triclinic SrCaSnGeSe$_{4}$ in P1 was studied in PET-OMAD-S (machine-learned potential), where its unit cell volume equals 642.4 Å³ and its number of formula units Z equals 3. Within PBE, θ-Al$_{2}$O$_{3}$ is found to have a cell volume V of 193.0 Å³, a number of formula units Z of 4 and a volume per atom of 9.650 Å³. Within BLYP, tetragonal Mn$_{2}$NiGaN in P4/mmm (remark: doubtful) is found to have a conventional cell volume (Z = 1) of 58.65 Å³. Within r2SCAN, Ti3MoGa in Cmcm is found to have a unit-cell volume of 318.2 Å³, a number of atoms in the cell of 20 and a volume per atom of 15.91 Å³. Within PBE, trigonal CdZnTe$_{2}$ in P3m1 is found to have a unit cell volume of 130.1 Å³, a number of formula units Z of 1 and a volume per atom of 32.53 Å³. Within r²SCAN+rVV10, trigonal Lu$_{2}$PBr$_{2}$ in P-3m1 is found to have a unit cell volume of 125.8 Å³ and a number of formula units Z of 1. Within r2SCAN, cubic LiLuPdSn in F-43m is found to have a cell volume V of 290.3 Å³ and a number of formula units Z of 4. monoclinic Mg$_{2}$AgInS$_{4}$ in Cm was studied in r²SCAN+D4, where its cell volume V equals 372.9 Å³ and its number of atoms in the cell equals 16. Within r2SCAN, monoclinic ordered ZrMoSi$_{0.75}$Ge$_{0.25}$ in Pm is found to have a unit cell volume of 204.1 Å³ and a number of atoms in the cell of 12. orthorhombic KBaBiSb$_{2}$ in Imm2 was studied in r²SCAN+rVV10, where its unit cell volume equals 359.0 Å³ and its number of atoms in the cell equals 10. Within r2SCAN, orthorhombic CaV$_{4}$CoInSi in Cmcm is found to have a conventional cell volume of 2163 Å³ and a number of formula units Z of 16. Within MS2, BeCdSnSiP4 in I-4 is found to have a unit cell volume of 329.4 Å³ and a number of atoms in the cell of 16. Within PBEsol, monoclinic Ag$_{5}$InO$_{4}$ in P2/m is found to have a conventional cell volume of 135.6 Å³, a number of formula units Z of 1 and a volume per atom of 13.56 Å³. AgAu in P4/mmm was studied in PBEsol, where its unit cell volume equals 33.48 Å³ and its number of atoms in the cell equals 2. tetragonal Li$_{2}$Mg$_{3}$Pt$_{2}$Ga in P-4m2 was studied in r2SCAN, where its conventional cell volume (Z = 1) equals 124.4 Å³ and its volume per atom equals 15.55 Å³. Within r2SCAN, tetragonal MnTiO$_{4}$ in I4$_{1}$md is found to have a unit-cell volume of 235.2 Å³ and a number of formula units Z of 4.